PBEsol predicts that LiBa2CuP2 (P-6m2) has a calculated energy gap of 0.2 eV.

r2SCAN predicts that SrPtAu (Imma) has a Sr 4d partial density of states at the Fermi level per eV per Sr atom of 0.21, a Pt 5d partial density of states at the Fermi level per eV per Pt atom of 0.13 and an Au 5d partial density of states at the Fermi level per eV per Au atom of 0.049.